First-principles data

We ran r²SCAN on HfAl2Si (Cmcm, #63) and found that its real part of the dielectric constant at a wavelength of 633 nm is -0.12 and its ε2 at 633 nm is 39.

We ran r²SCAN on ZrNbAl2 (Pnma, #62) and found that its real part of the dielectric constant at a wavelength of 633 nm is 2.0 and its ε2 at 633 nm is 21.

We ran r²SCAN on Zr2SeS2 (C2/m, #12) and found that its real part of the dielectric constant at a wavelength of 633 nm is -1.3 and its ε2 at 633 nm is 5.3.

We ran r²SCAN on Nb3CSe3 (P21/m) and found that its real part of the dielectric constant at a wavelength of 633 nm is 2.8 and its ε2 at 633 nm is 19.

When CuAu4Si (P4/mmm, #123) is calculated with r²SCAN, the real part of the dielectric constant at a wavelength of 633 nm is -16 and the ε2 at 633 nm is 8.5.

We ran r²SCAN on BaGa3 (P6_3/mmc, #194) and found that its real part of the dielectric constant at a wavelength of 633 nm is -2.1 and its ε2 at 633 nm is 12.

We ran r²SCAN on Ag3Au8Zn2 (Cmmm, #65) and found that its real part of the dielectric constant at a wavelength of 633 nm is -17 and its ε2 at 633 nm is 10.

When Ta2NbB2 (P4/mbm, #127) is calculated with r²SCAN, the real part of the dielectric constant at a wavelength of 633 nm is 2.9 and the ε2 at 633 nm is 23.

When CaGa8 (I4/mmm) is calculated with r²SCAN, the real part of the dielectric constant at a wavelength of 633 nm is -44 and the ε2 at 633 nm is 40.

When Ca2Au4Al5 (Fmmm) is calculated with r²SCAN, the real part of the dielectric constant at a wavelength of 633 nm is -7.1 and the ε2 at 633 nm is 23.

When Hf5Ga3S (P6_3/mcm, #193) is calculated with r²SCAN, the real part of the dielectric constant at a wavelength of 633 nm is 3.4 and the ε2 at 633 nm is 22.

When Ca2Pt2Au (C2/c, #15) is calculated with r²SCAN, the real part of the dielectric constant at a wavelength of 633 nm is 1.3 and the ε2 at 633 nm is 15.

We ran r²SCAN on MoCrNiRu (Pmmm, #47) and found that its real part of the dielectric constant at a wavelength of 633 nm is -5.6 and its ε2 at 633 nm is 43.

When NpSn3 (Pm-3m, #221) is calculated with r²SCAN, the real part of the dielectric constant at a wavelength of 633 nm is -14 and the ε2 at 633 nm is 25.

When La2Pt2Sn (P4/mbm, #127) is calculated with r²SCAN, the real part of the dielectric constant at a wavelength of 633 nm is 1.2 and the ε2 at 633 nm is 12.

We ran r²SCAN on Zr2Rh2Ga (Immm, #71) and found that its real part of the dielectric constant at a wavelength of 633 nm is -1.0 and its ε2 at 633 nm is 17.

When Sc3Ru3Ge2Si (P-62m, #189) is calculated with r²SCAN, the real part of the dielectric constant at a wavelength of 633 nm is 7.2 and the ε2 at 633 nm is 24.

When Au3Sn2Sb (C2/c) is calculated with r²SCAN, the real part of the dielectric constant at a wavelength of 633 nm is -11 and the ε2 at 633 nm is 21.

We ran r²SCAN on HfZr5C5 (C2/m, #12) and found that its ε2 at 633 nm is 18.

When LuFe2B2 (I4/mmm, #139) is calculated with r²SCAN, the real part of the dielectric constant at a wavelength of 633 nm is 2.8 and the ε2 at 633 nm is 23.

When La2NiSi (R3m, #160) is calculated with r²SCAN, the real part of the dielectric constant at a wavelength of 633 nm is 3.9 and the ε2 at 633 nm is 16.

When Ca2Pd6Ge (C2/m, #12) is calculated with r²SCAN, the real part of the dielectric constant at a wavelength of 633 nm is -5.0 and the ε2 at 633 nm is 16.

When ordered In2.5Ga0.5Sn2 (P4/mmm, #123) is calculated with r²SCAN, the real part of the dielectric constant at a wavelength of 633 nm is -36 and the ε2 at 633 nm is 14.

When TbNiC2 (Amm2) is calculated with r²SCAN, the real part of the dielectric constant at a wavelength of 633 nm is 6.5 and the ε2 at 633 nm is 17.

When Au4Be3 (I4/mmm) is calculated with r²SCAN, the real part of the dielectric constant at a wavelength of 633 nm is -17 and the ε2 at 633 nm is 22.

We ran r²SCAN on Ca2Cu4AlSi3 (P-4m2, #115) and found that its real part of the dielectric constant at a wavelength of 633 nm is -4.0 and its ε2 at 633 nm is 9.7.

When Sc3NiCu2 (Cmmm, #65) is calculated with r²SCAN, the real part of the dielectric constant at a wavelength of 633 nm is -1.8 and the ε2 at 633 nm is 6.4.

When MgAu2Zn2 (I4/mmm) is calculated with r²SCAN, the real part of the dielectric constant at a wavelength of 633 nm is -24 and the ε2 at 633 nm is 16.

When Sr2In5Sn (I4mm, #107) is calculated with r²SCAN, the real part of the dielectric constant at a wavelength of 633 nm is -9.0 and the ε2 at 633 nm is 21.

We ran r²SCAN on Sr2Ga2Ge (C2/m, #12) and found that its real part of the dielectric constant at a wavelength of 633 nm is 3.1 and its ε2 at 633 nm is 17.

When Ru2Pt (P-3m1) is calculated with r²SCAN, the real part of the dielectric constant at a wavelength of 633 nm is -37 and the ε2 at 633 nm is 40.

When Mn2CrAl (Fm-3m, #225) is calculated with r²SCAN, the real part of the dielectric constant at a wavelength of 633 nm is 1.9 and the ε2 at 633 nm is 11.